When NiTbGe (space group Pnma) is calculated with DFT-r2SCAN, the cell volume V (12 atoms) is 212.3 Å³ and the volume per atom is 17.69 Å³.
When Ti2SrBaO6 (space group Pmm2) is calculated with r2SCAN+rVV10, the cell volume V (10 atoms) is 123.0 Å³.
We ran DFT-PBEsol on AuAg3TeSe (space group R3) and found that its unit cell volume (hexagonal axes) is 411.1 Å³ and its number of formula units Z is 3.
When Li5SbO5 (space group C2/m) is calculated with DFT-r2SCAN, the volume of the conventional unit cell (Z = 2) is 213.2 Å³.
When Li4TeO5 (space group P-1) is calculated with r2SCANh, the conventional cell volume is 180.4 Å³ and the number of atoms in the cell is 20.
When CuAl2-type NiTa2 is calculated with DFT-r2SCAN, the unit cell volume (12 atoms) is 185.8 Å³ and the volume per atom is 15.49 Å³.
When SnGa2BaO6 (space group P4/mmm) is calculated with MACE-MPA-0 (machine-learned potential), the unit-cell volume (Z = 1) is 122.4 Å³ and the volume per atom is 12.24 Å³.
We ran SevenNet-l3i5 (machine-learned potential) on columbite TiO2 and found that its volume of the conventional unit cell is 126.3 Å³ and its number of atoms in the cell is 12.
We ran r2SCAN+SOC on GaNbTiHf (space group P4mm) and found that its cell volume is 71.39 Å³ and its number of formula units Z is 1.
We ran DFT-PBE on Fe3Mo3ZrGe6 (space group Cmm2) (remark: not the ground state) and found that its cell volume V (26 atoms) is 403.2 Å³.
When Al2Cu2Ge (space group P-3m1) is calculated with DFT-r2SCAN, the unit cell volume (Z = 1) is 75.80 Å³.
When TiHfPbSrO6 (space group Pmmm) is calculated with DFT-PBEsol, the conventional cell volume is 128.7 Å³ and the number of atoms in the cell is 10.
When Al2Sc6CN (space group Fm-3m) is calculated with DFT-PBE, the unit cell volume (Z = 4) is 709.9 Å³ and the volume per atom is 17.75 Å³.
When WMoV2O10 (space group P-4) is calculated with r2SCAN+D3(BJ) (remark: not the ground state), the volume of the unit cell is 181.5 Å³, the number of formula units Z is 1 and the volume per atom is 12.96 Å³.
When zinc blende HgSe is calculated with N12-SX, the cell volume V (Z = 4) is 237.1 Å³ and the volume per atom is 29.63 Å³.
When In2Au6Ni (space group C2/m) is calculated with DFT-PBEsol, the conventional cell volume (Z = 2) is 308.4 Å³.
When Au3CsO2 (space group P-3m1) is calculated with PBE+U, the unit-cell volume is 172.7 Å³, the number of formula units Z is 1 and the volume per atom is 28.79 Å³.
When ZnMg3O4 (space group P4/mmm) is calculated with DFT (LDA), the cell volume V is 72.98 Å³ and the number of formula units Z is 1.
When AlCo2W3 (space group P4/mmm) is calculated with DFT-r2SCAN, the unit cell volume is 1089 Å³ and the number of atoms in the cell is 78.
We ran DFT-r2SCAN on Sc2C3N6 (space group R-3c) and found that its conventional cell volume (hexagonal axes, 66 atoms) is 890.3 Å³.
We ran DFT-r2SCAN on SnCsAs (space group P63mc) and found that its conventional cell volume (Z = 2) is 217.2 Å³ and its volume per atom is 36.20 Å³.
We ran PBE+U on NiLa4NaO8 (space group Cmmm) and found that its cell volume V (28 atoms) is 388.4 Å³ and its volume per atom is 13.87 Å³.
When layered alpha-AlLiO2 is calculated with MACE-MPA-0 (machine-learned potential), the volume of the conventional unit cell (hexagonal axes) is 99.85 Å³ and the number of atoms in the cell is 12.
When TiZr2O6 (space group P212121) is calculated with DFT-r2SCAN, the unit-cell volume is 426.2 Å³ and the number of formula units Z is 4.
We ran DFT (LDA) on MgCd2Se2Te (space group Immm) and found that its unit cell volume (Z = 2) is 272.5 Å³ and its volume per atom is 22.71 Å³.
We ran DFT-PBEsol on CoTiSi (space group P-62m) and found that its volume of the conventional unit cell (Z = 3) is 113.1 Å³ and its volume per atom is 12.56 Å³.
When ReTa5 (space group P4/mmm) is calculated with DFT-r2SCAN, the unit cell volume is 104.2 Å³ and the number of atoms in the cell is 6.
We ran PET-MAD-S 1.6 (machine-learned potential) on chalcopyrite MgSiAs2 (space group I-42d) and found that its cell volume is 375.4 Å³ and its number of atoms in the cell is 16.
We ran DFT (LDA) on NaCl-type RbI and found that its conventional cell volume is 362.7 Å³ and its number of atoms in the cell is 8.
When LaAlGe (space group P42mc) is calculated with DFT-r2SCAN, the cell volume is 282.6 Å³, the number of formula units Z is 4 and the volume per atom is 23.55 Å³.
When ZnIn5 (space group Pmma) is calculated with DFT-HSE06, the unit-cell volume (12 atoms) is 301.9 Å³.
When AlBP2 (space group P3m1) is calculated with optB88-vdW, the unit cell volume is 129.2 Å³, the number of atoms in the cell is 8 and the volume per atom is 16.15 Å³.